Within r²SCAN, the (110) surface of SrRh2P4 in I4/mmm is found to have a surface energy of 0.69 J/m².
The (110) facet of Ru₂MnAl intermetallic in Fm3̄m, No. 225 was studied in r²SCAN, where its surface energy equals 2.64 J/m².
The (331) facet of palladium telluride (Pd₇Te) in Fm3̄m, No. 225 was studied in r²SCAN, where its surface energy equals 1.35 J/m².
Within r²SCAN, the (011̄3) facet of Hf₂CoCuSn₂ intermetallic in P3m1, No. 156 (NM calculation) is found to have a surface energy of 1.76 J/m².
The (111) surface of Ni2AlSi in P4/mmm (no spin) was studied in r²SCAN, where its surface energy equals 1.62 J/m².
The (110) facet of Ti₄Ag₃ intermetallic in I4/mmm, No. 139 (8.1 Å thick) was studied in r²SCAN, where its surface energy equals 1.88 J/m².
Within r2SCAN+rVV10, the (131) surface of NaBeB4 in Cmcm is found to have a surface energy of 1.06 J/m².
The (11-1) surface of ScNb2O6 in P21/c (ending in 3 O over Sc2Nb4O6) was studied in r²SCAN, where its surface energy equals 0.73 J/m².
Within r²SCAN, the (112̄6) facet of Mg₂Ni₃Pt intermetallic in R3̄m, No. 166 is found to have a surface energy of 1.81 J/m².
The (102) surface of PbMgGa2N4 in I-42m was studied in r²SCAN, where its surface energy equals 1.67 J/m².
The (101̄1) facet of thallium manganese chloride (TlMn₂Cl₆) in P3̄1m, No. 162 was studied in r2SCAN+U+rVV10 (remark: perhaps lowered by a distortion), where its surface energy equals 0.36 J/m².
The (110) facet of barium calcium germanide (BaCa₃Ge₂) in Pmc2₁, No. 26 (4.3 Å thick) was studied in rev-vdW-DF2 (remark: doubtful: it includes the strain energy of another functional's geometry), where its surface energy equals 0.73 J/m².